Calculations on BeFeMnB in No. 26 (double counting: fixed, kelvin: 600) with PBEsol+DMFT at 600 K with a fixed double counting yield a magnetic-ion share of the DMFT DOS at the gap edge where that share is smaller (0 if gapless or if a wide band sets the gap) of 0.0 %. With GGA-PBE, we obtain for beta-CuPd (+2.4% biaxial strain in the (001) plane) (remark: without LO-TO splitting) an ω_max(Γ) of 215 cm⁻¹. With the Bethe-Salpeter equation (on r2SCAN's bands), we obtain for Li2B2O5 in No. 5 (gap: G0W0) an Eb^BSE (lowest singlet exciton) of 3.567 eV, a splitting between the lowest singlet and the lowest bright exciton of 1095 meV, an energy difference ΔE between the first non-dark singlet state and the lowest singlet state of 1095 meV, a total oscillator strength of the lowest bright exciton of 0.10 per nm³, a lowest bright exciton oscillator strength for optimally polarised light of 0.3 per nm³ and a singlet–triplet energy gap ΔEST of 1244.5 meV. Calculations on AlZnAsTe in No. 160 with r²SCAN yield a net magnetization of 0.00 μ_B/atom.